{"compound": "VMoTe₄", "space_group": "#187", "method": "WC", "net magnetic moment [μB/formula unit]": 0.89}
{"compound": "SnCoMn₂", "space_group": "#216", "method": "HSE06", "remark": "other calculations of this phase find no net moment", "net magnetic moment [μB/formula unit]": 9.09}
{"compound": "Co₄NiNb", "space_group": "#216", "method": "LDA (VWN)", "net magnetic moment [μB/formula unit]": 3.91}
{"compound": "TmInN2", "space_group": "R-3m", "method": "r²SCAN+rVV10", "remark": "4f moments left out", "net magnetic moment [μB/formula unit]": 0.00}
{"compound": "CuY₂Sb₄", "space_group": "#12", "method": "r²SCAN+rVV10", "net magnetic moment [μB/formula unit]": 0.00}
{"compound": "In₂Mn", "space_group": "#123", "method": "WC", "remark": "other calculations of this phase find no net moment", "net magnetic moment [μB/formula unit]": 2.75}
{"compound": "BiLi₂SbS₄", "space_group": "#5", "method": "HSE06", "net magnetic moment [μB/formula unit]": 0.00}
{"compound": "Cs₂O", "space_group": "#58", "method": "PBE", "net magnetic moment [μB/formula unit]": 0.00}
{"compound": "AuTl₄Te₂I", "space_group": "#140", "method": "r2SCAN", "net magnetic moment [μB/formula unit]": 0.00}
{"compound": "RhPt3", "space_group": "I4/mmm", "method": "r2SCAN", "net magnetic moment [μB/formula unit]": 2.05}
{"compound": "Hg₂K", "space_group": "#191", "method": "r2SCAN", "net magnetic moment [μB/formula unit]": 0.00}
{"compound": "Bi₂FeCaO₆", "space_group": "#146", "method": "CAM-B3LYP", "remark": "other calculations of this phase find no net moment", "net magnetic moment [μB/formula unit]": 2.0}